hexagonal VRuAs [P-62m, No. 189]; r2SCAN; volume of the unit cell (Z = 3): 131.6 Å³; volume per atom: 14.62 Å³
stannite-type Cu2HgGeS4; PBEsol; conventional cell volume (Z = 2): 311.4 Å³
Ge2TeS6 [P21]; r2SCAN+rVV10; unit cell volume (18 atoms): 456.7 Å³
InSbSTe2 [Pm]; r2SCAN+D3(BJ); cell volume (Z = 2): 289.6 Å³
tetragonal IrGa3 [P42/mnm, No. 136]; PBEsol; unit cell volume (16 atoms): 280.0 Å³
cubic SrHfO3 [Pm-3m]; PBE; conventional cell volume: 70.88 Å³; number of formula units Z: 1
BaBi2F12 [P1]; r2SCAN+rVV10; cell volume (Z = 1): 230.7 Å³; volume per atom: 15.38 Å³
2H-SiGe; GFN1-xTB (tight binding); unit cell volume: 92.64 Å³; number of atoms in the cell: 4
rhombohedral Au6TeSe6 [R-3m, No. 166]; r2SCAN+SOC; unit-cell volume (hexagonal axes, 39 atoms): 921.7 Å³
BiNO4 [Aem2]; r2SCAN+D3(BJ); volume of the unit cell: 317.5 Å³; number of atoms in the cell: 24
orthorhombic BaZnOSe [Cmcm, No. 63]; r2SCANh; volume of the conventional unit cell (16 atoms): 333.8 Å³
monoclinic C15H17NO5S2 [P21, No. 4]; r2SCAN+rVV10; cell volume: 768.0 Å³; number of formula units Z: 2
hexagonal LaFI2 [P63/mmc, No. 194]; PET-MAD-S 1.6+D3(BJ) (machine-learned potential); cell volume (Z = 2): 248.2 Å³
SnTiS2Te2 [Pm]; optB88-vdW; volume of the unit cell: 165.3 Å³; number of formula units Z: 1
orthorhombic LaNiMn2O6 [Immm, No. 71]; r2SCAN; volume of the unit cell: 424.8 Å³; number of atoms in the cell: 40
orthorhombic YScAlN3 [Imm2, No. 44]; PET-OMat-S (machine-learned potential); cell volume V (12 atoms): 141.0 Å³; volume per atom: 11.75 Å³
orthorhombic HfNbV2C4 [Pmm2, No. 25]; r2SCAN+SOC; volume of the conventional unit cell (Z = 1): 83.40 Å³
cubic ThSc3As4 [Pm-3m, No. 221]; SCAN; cell volume: 182.2 Å³; number of formula units Z: 1
orthorhombic CaZnO2 [Pmc21, No. 26]; HSE06; unit cell volume (Z = 2): 115.5 Å³; volume per atom: 14.44 Å³
monoclinic Bi2MgPtO6 [P21/c, No. 14]; r2SCAN; unit cell volume: 251.6 Å³; number of atoms in the cell: 20
TaNb2C3 [C2/m]; PET-OMat-S (machine-learned potential); unit-cell volume (24 atoms): 272.2 Å³
InGa4 [P4/nbm]; PBEsol; unit-cell volume: 203.1 Å³; number of atoms in the cell: 10
hexagonal Mg2ZnBN3 [P63/mmc, No. 194]; PET-OMAD-S (machine-learned potential); cell volume: 168.8 Å³; number of formula units Z: 2
tetragonal TaRh [P4/mmm, No. 123]; PBEsol; unit-cell volume (2 atoms): 30.74 Å³